Computed values

crystal; space group; method; result
PtCo5Se12; C2/m; r2SCAN+rVV10; "plasma frequency 2.95 eV; rms band velocity at the Fermi level 3.30 ×10⁵ m/s; product of resistivity and mean free path 20.1 ×10⁻¹⁶ Ω m²; minimum unscreened plasma frequency 1.61 eV; maximum plasma energy ħω_p 3.43 eV; electrical resistivity times electron mean free path (ρ·λ) for transport along the best axis 14.7 ×10⁻¹⁶ Ω m²"
TlTh2; I4/mcm; r²SCAN; "plasma frequency 3.39 eV; rms band velocity at the Fermi level 4.11 ×10⁵ m/s; product of resistivity and mean free path 18.7 ×10⁻¹⁶ Ω m²; minimum unscreened plasma frequency 3.07 eV; maximum plasma energy ħω_p 3.94 eV; electrical resistivity times electron mean free path (ρ·λ) for transport along the best axis 14.0 ×10⁻¹⁶ Ω m²"
Au2MgSr; Pnma; r²SCAN; "plasma frequency 3.65 eV; rms band velocity at the Fermi level 5.36 ×10⁵ m/s; product of resistivity and mean free path 21.4 ×10⁻¹⁶ Ω m²; minimum unscreened plasma frequency 3.13 eV; maximum plasma energy ħω_p 4.22 eV; electrical resistivity times electron mean free path (ρ·λ) for transport along the best axis 16.3 ×10⁻¹⁶ Ω m²"
In2ZnSr; Cmcm; r²SCAN; "plasma frequency 4.99 eV; rms band velocity at the Fermi level 8.19 ×10⁵ m/s; product of resistivity and mean free path 16.9 ×10⁻¹⁶ Ω m²; minimum unscreened plasma frequency 3.43 eV; maximum plasma energy ħω_p 5.90 eV; electrical resistivity times electron mean free path (ρ·λ) for transport along the best axis 12.4 ×10⁻¹⁶ Ω m²"
Au6PdBa2Si; R-3m; r²SCAN; "plasma frequency 3.88 eV; rms band velocity at the Fermi level 6.04 ×10⁵ m/s; product of resistivity and mean free path 21.3 ×10⁻¹⁶ Ω m²; minimum unscreened plasma frequency 3.02 eV; maximum plasma energy ħω_p 4.24 eV; electrical resistivity times electron mean free path (ρ·λ) for transport along the best axis 18.4 ×10⁻¹⁶ Ω m²"
Ta4NbRh; Cmmm; r²SCAN; "plasma frequency 4.91 eV; rms band velocity at the Fermi level 5.52 ×10⁵ m/s; product of resistivity and mean free path 12.2 ×10⁻¹⁶ Ω m²; minimum unscreened plasma frequency 3.93 eV; maximum plasma energy ħω_p 5.44 eV; electrical resistivity times electron mean free path (ρ·λ) for transport along the best axis 9.88 ×10⁻¹⁶ Ω m²"
MnTiSi4; P2; r²SCAN; "plasma frequency 1.83 eV; rms band velocity at the Fermi level 2.14 ×10⁵ m/s; product of resistivity and mean free path 33.5 ×10⁻¹⁶ Ω m²; minimum unscreened plasma frequency 1.51 eV; maximum plasma energy ħω_p 2.29 eV; electrical resistivity times electron mean free path (ρ·λ) for transport along the best axis 21.5 ×10⁻¹⁶ Ω m²"
Ti8C3N3S2; P-3m1; r²SCAN; "plasma frequency 2.73 eV; rms band velocity at the Fermi level 3.26 ×10⁵ m/s; product of resistivity and mean free path 23.8 ×10⁻¹⁶ Ω m²; minimum unscreened plasma frequency 2.32 eV; maximum plasma energy ħω_p 2.91 eV; electrical resistivity times electron mean free path (ρ·λ) for transport along the best axis 21.2 ×10⁻¹⁶ Ω m²"
LaIr4B4; P42/n; r²SCAN; "plasma frequency 2.41 eV; rms band velocity at the Fermi level 3.36 ×10⁵ m/s; product of resistivity and mean free path 30.6 ×10⁻¹⁶ Ω m²; minimum unscreened plasma frequency 1.63 eV; maximum plasma energy ħω_p 3.49 eV; electrical resistivity times electron mean free path (ρ·λ) for transport along the best axis 16.3 ×10⁻¹⁶ Ω m²"
Ti4AlAsN2; P-6m2; r²SCAN; "plasma frequency 2.90 eV; rms band velocity at the Fermi level 2.99 ×10⁵ m/s; product of resistivity and mean free path 19.9 ×10⁻¹⁶ Ω m²; minimum unscreened plasma frequency 2.60 eV; maximum plasma energy ħω_p 3.04 eV; electrical resistivity times electron mean free path (ρ·λ) for transport along the best axis 17.9 ×10⁻¹⁶ Ω m²"
Pd3BaSi2; C2/m; r²SCAN; "plasma frequency 3.39 eV; rms band velocity at the Fermi level 4.46 ×10⁵ m/s; product of resistivity and mean free path 20.9 ×10⁻¹⁶ Ω m²; minimum unscreened plasma frequency 2.44 eV; maximum plasma energy ħω_p 4.28 eV; electrical resistivity times electron mean free path (ρ·λ) for transport along the best axis 15.2 ×10⁻¹⁶ Ω m²"
ZnZr2Sb3; P-4m2; r²SCAN; "plasma frequency 3.65 eV; rms band velocity at the Fermi level 5.06 ×10⁵ m/s; product of resistivity and mean free path 20.3 ×10⁻¹⁶ Ω m²; minimum unscreened plasma frequency 2.39 eV; maximum plasma energy ħω_p 4.15 eV; electrical resistivity times electron mean free path (ρ·λ) for transport along the best axis 16.3 ×10⁻¹⁶ Ω m²"
Sn2MgBa; Pnma; r²SCAN; "plasma frequency 1.50 eV; rms band velocity at the Fermi level 4.18 ×10⁵ m/s; product of resistivity and mean free path 99.8 ×10⁻¹⁶ Ω m²; minimum unscreened plasma frequency 0.82 eV; maximum plasma energy ħω_p 2.04 eV; electrical resistivity times electron mean free path (ρ·λ) for transport along the best axis 60.6 ×10⁻¹⁶ Ω m²"
AgTi2; Cmcm; r²SCAN; "plasma frequency 2.54 eV; rms band velocity at the Fermi level 2.29 ×10⁵ m/s; product of resistivity and mean free path 19.5 ×10⁻¹⁶ Ω m²; minimum unscreened plasma frequency 1.23 eV; maximum plasma energy ħω_p 3.14 eV; electrical resistivity times electron mean free path (ρ·λ) for transport along the best axis 13.8 ×10⁻¹⁶ Ω m²"
ReKCl6; F-43m; r2SCAN+rVV10; "plasma frequency 1.51 eV; rms band velocity at the Fermi level 2.03 ×10⁵ m/s; product of resistivity and mean free path 44.7 ×10⁻¹⁶ Ω m²; spin polarization of the current 100 %"
Zn6Ag5La3; Immm; r²SCAN; "plasma frequency 3.49 eV; rms band velocity at the Fermi level 4.47 ×10⁵ m/s; product of resistivity and mean free path 19.7 ×10⁻¹⁶ Ω m²; minimum unscreened plasma frequency 3.03 eV; maximum plasma energy ħω_p 4.25 eV; electrical resistivity times electron mean free path (ρ·λ) for transport along the best axis 14.0 ×10⁻¹⁶ Ω m²"